r2SCAN+rVV10 gives CrCu2Se4 in No. 121 an E_hull of 144 meV per atom, an E_coh per atom of 3.56 eV/atom and a crystallographic density Dx of 5.39 g/cm^3.
r2SCAN predicts that CrNbPt2 in No. 123 has a volume of 15.2 Å^3/atom.
r2SCAN+rVV10 with dielectric-dependent hybrid r2SCAN band edges gives the I-42d CuAlSe2(110)/F-43m BeTe(110) interface a valence band offset of CuAlSe2 with respect to BeTe of -0.39 eV.
r2SCAN+rVV10 predicts that TeW in No. 176 has a heat of formation of -0.03 eV/atom.
r2SCAN gives AlCu7 in No. 225 a mean onsite force constant of the copper atoms of 110 N/m and a mean onsite force constant of the aluminum atoms of 131 N/m.
r2SCAN gives CRu2YZn2 in No. 123 a bulk modulus of 172 GPa.
r2SCAN+U+rVV10 predicts that AuCoF6 in No. 2 (temperature: 300 K) has a cubic anharmonic force as a percentage of the harmonic force at classical thermal displacements of 18, a 100 × τ_4ph⁻¹/τ_total⁻¹ for heat-carrying modes of 20 and a Wigner coherence term as a percentage of total κL of 9.
PBEsol predicts that Pd3V in No. 69 (+1% (001) biaxial strain) has a cell length a of 5.446 Å, a length of lattice vector b of 5.453 Å, a c of 7.628 Å, a crystallographic density Dx of 10.86 g/cm^3, a mean distance to the closest neighbouring atom of 2.711 Å and a d_min(V–first shell) of 2.711 Å.
r2SCAN+D4 gives Cu3Pt2RhTe6 in No. 162 a volume of 21.4 Å^3/atom.
r2SCAN gives MgSc4 in No. 139 a CIELAB lightness L* of 77, an a* of -1, a yellowness (b*) of 4 and a chroma C* of 4.
PBEsol, for the best-conducting or the mean polarisation gives Nb2Se in No. 12 (wavelength: 555, thickness: 200) (remark: above a zero of ε1 at 0.84 eV that is too damped to count) a lowest plasmon excitation energy (polarization-averaged or polarized along the best-conducting direction) of 20.90 eV.
r2SCAN gives MoNi4 in I4/m an average Mo Bader charge of 0.78 e and an average Ni Bader charge of -0.20 e.
HSE06 predicts that the Pb 4f7/2 XPS peak of lead sulfide (PbS) in No. 63 has an EB referred to the valence-band maximum (VBM) of 135.52 eV.
DD-PBE0 predicts that Cd2PbS2Te in I-4m2 (on the lattice of Cd2HgS2Te) has a calculated smallest direct gap of 1.723 eV.
r2SCAN gives Mg3Ga9Al2 in Immm an ε1 at 633 nm of -29 and an absorptive part ε2 of the complex permittivity for 633 nm light of 39.
r2SCAN gives AuBa4Zn2 in No. 63 a DOS(EF) (with SOC) of 0.88 per eV per atom.
r2SCAN+rVV10 shifted to the HSE06 gap predicts that Na3SbTe6Tm2 in No. 12 (remark: 4f levels left out) has a calculated onset–gap separation (E_onset − E_gap) of 0.11 eV, a direct absorption onset at α = 10 μm⁻¹ of 2.50 eV, a direct-transition absorption coefficient α(589 nm) of 0.00 per μm and an ideal solar cell efficiency η (thickness L = 0.5 μm, direct absorption) of 13.1 %.
HSE06 gives the point defect C_O in lead hydroxyiodide (Pb(OH)I) in No. 62 (remark: further charges may be stable) a trap level Et − Ev (4+/3+) of 0.12 eV, a trap depth Ec − Et (4+/3+) of 3.57 eV, a trap level Et − Ev (3+/2+) of 0.70 eV, a trap depth Ec − Et (3+/2+) of 2.98 eV, a trap level Et − Ev (2+/+) of 1.68 eV and a trap depth Ec − Et (2+/+) of 2.00 eV.
r2SCAN with HSE06 band edges predicts that the point defect V_Sb in weberite-type calcium pyroantimonate (Wyckoff position 4d (0.25, 0.25, 0.75), growth conditions most favorable for the defect) has an E_form at the VBM (q = -5) of 20.24 eV.
r2SCAN+U+rVV10 shifted to the HSE06 gap gives Al2VCl8 in C2/c a principal refractive index at 589 nm (axis close to the bc-plane normal) of 1.70, a refractive index at 589 nm for light polarized along b of 1.72 and a refractive index at 589 nm at 3° to the c axis of 1.73.
vdW-DF gives the point defect P_N (5-fold site) in CsH6Li2N3 in No. 63 (1-in-12 replacement) (remark: doubtful: it includes the strain energy of another functional's geometry) a ΔE_sub of 0.91 eV.
HSE06 gives GaTaV in No. 74 (-0.5% (100) biaxial strain) a softest optical mode frequency at q = 0 (negative if unstable) of 117.5 cm^-1.
r2SCAN gives Nb14AlSn in P4/mmm an interband imaginary permittivity ε″ at 3 eV of 19 and an interband imaginary permittivity ε″ at 5 eV of 16.
r2SCAN+rVV10 gives Tl2RuCl6 in I4/mmm a Néel transition temperature of 25 K, a mean-field ordering temperature of 40 K, a paramagnetic Curie temperature θp of -85 K, an energy width of the spin-wave spectrum of 16 meV, a maximum spin-wave velocity of 11 km/s and a magnon velocity (minimum) of 4.5 km/s.
r2SCAN+rVV10 with HSE06 band edges gives P-4m2 Ga2AsP(100) [zincblende (110)] with a Pm-3m TmAu(110) overlayer (remark: this method failed a lab check: a barrier's change between two metals on one substrate; 4f levels left out) an n-type SBH of 0.94 eV and a p-type SBH of 0.82 eV.
r2SCAN+U shifted to the HSE06 gap predicts that Ni2PdF6 in P42/mnm has an index of refraction at 589 nm for light polarized perpendicular to the c-axis of 1.64 and an index of refraction for c-polarized light (589 nm) of 1.66.
r2SCAN+U gives Mn2O12P3Sn in No. 167 an ωp of 0.77 eV, an RMS Fermi velocity of 1.46 ×10⁵ m/s, a ρ·λ of 127 ×10⁻¹⁶ Ω m², a minimum plasma energy ħω_p of 0.66 eV, a maximum plasma frequency of 0.83 eV and a best-axis ρλ of 113 ×10⁻¹⁶ Ω m².
r2SCAN+rVV10 gives Fm-3m LiBr(100) grown on I4/mmm Ba2ZrO4(001) an interfacial work of separation of 0.457 J m-2, a shortest interatomic distance across the interface of 1.80 Å and an interface dipole barrier of 1.04 eV.
r2SCAN predicts that MgSnSr in No. 129 has an ε1 at 633 nm of 25 and an absorptive part ε2 of the complex permittivity for 633 nm light of 20.
r2SCAN gives Cu on BeTe(110) a γ_int of 1.17 J m-2.
HSEsol predicts that the AuPSr (001) surface in No. 198 (9.8 Å thick film) has a surface ionisation energy of 4.07 eV.
r2SCAN with HSE06's opening predicts that amorphous SiO2/largely crystalline HfO2 with a layer of Sc-Ag oxide containing 75% Sc and 25% Ag (remark: a learned potential made the glass) has a calculated slab energy gap (Ec − Ev) of 4.334 eV.